Simulation summary

tetragonal BiSbOS₂ [P4/nmm]
functional: MACE-MPA-0+D3(BJ) (machine-learned potential)
volume of the conventional unit cell (10 atoms): 207.7 Å³
volume per atom: 20.77 Å³

CrB-type MnB
functional: DFT (PBEsol)
volume of the conventional unit cell (Z = 4): 64.41 Å³

guyanaite (CrO(OH)) [Pmn2₁]
functional: DFT (PBE)
volume of the conventional unit cell: 63.36 Å³
number of formula units Z: 2

orthorhombic LuCoZnGa₄ [Pmm2]
functional: r2SCAN meta-GGA
volume of the conventional unit cell: 113.9 Å³
number of formula units Z: 1

monoclinic Mn₂Fe₂Co [Cm]
functional: DFT (PBEsol)
volume of the conventional unit cell: 101.3 Å³
number of formula units Z: 2

monoclinic C₃FN [P2₁/m]
functional: rVV10
volume of the conventional unit cell: 146.4 Å³
number of atoms in the cell: 10

orthorhombic In₃Al₂Sb₅ [Imm2]
functional: PET-OMat-S (machine-learned potential)
volume of the conventional unit cell: 676.3 Å³
number of formula units Z: 2
volume per atom: 33.81 Å³

zircon-type ScVO₄
functional: r2SCAN meta-GGA
volume of the conventional unit cell: 281.3 Å³
number of formula units Z: 4

orthorhombic Sc₃Ni₄Si₄ [Immm]
functional: r2SCAN meta-GGA
volume of the conventional unit cell (Z = 2): 310.0 Å³

orthorhombic LiMgFeO₃ [Imm2]
functional: PET-OMat-S (machine-learned potential)
volume of the conventional unit cell: 112.4 Å³
number of formula units Z: 2

monoclinic Co₂Ni₂GeSi₃ [Pm]
functional: PET-OMat-S (machine-learned potential)
volume of the conventional unit cell: 98.47 Å³
number of atoms in the cell: 8

monoclinic FrCsIn₂S₄ [C2]
functional: r2SCAN meta-GGA
volume of the conventional unit cell (Z = 2): 573.7 Å³

cubic perovskite CsCdF3 [Pm-3m]
functional: PBE+D4
volume of the conventional unit cell (5 atoms): 93.21 Å³

hexagonal RbFeCl₃ [P6₃/mmc]
functional: r2SCAN meta-GGA
volume of the conventional unit cell: 257.8 Å³
number of atoms in the cell: 10
volume per atom: 25.78 Å³

orthorhombic Pt₁₀In₂CS [Pmmm]
functional: DFT (PBE)
volume of the conventional unit cell: 220.7 Å³
number of formula units Z: 1

Hf5Al4 [P63/mcm]
functional: DFT (PBEsol)
volume of the conventional unit cell (Z = 2): 337.5 Å³

monoclinic Pt₄AlGe₃ [Pm]
functional: r2SCAN meta-GGA
volume of the conventional unit cell (Z = 1): 129.2 Å³

tetragonal Sc₃Co₂Ga [P4/mmm]
functional: HSE03
remark: doubtful
volume of the conventional unit cell: 104.2 Å³
number of atoms in the cell: 6

Au3Cd [I4/mmm]
functional: r2SCAN meta-GGA
volume of the conventional unit cell (Z = 2): 144.8 Å³
volume per atom: 18.11 Å³

Ba3Sr2Ti5O15 [C2/m]
functional: SCAN
volume of the conventional unit cell: 617.5 Å³
number of atoms in the cell: 50

monoclinic C₁₄H₂₀AgF₁₂N₂O₂ [P2/c]
functional: SevenNet-l3i5+D3(BJ) (machine-learned potential)
volume of the conventional unit cell (102 atoms): 974.9 Å³
volume per atom: 9.557 Å³

SrCaNb2O6 [P4/mmm]
functional: DFT-LDA
volume of the conventional unit cell: 125.2 Å³
number of formula units Z: 1

monoclinic VNi₂Ir₂ [C2/m]
functional: r2SCAN meta-GGA
volume of the conventional unit cell (Z = 2): 125.0 Å³

hexagonal Li₂CuAs [P6₃/mmc]
functional: HSE06 hybrid DFT
volume of the conventional unit cell: 119.5 Å³
number of formula units Z: 2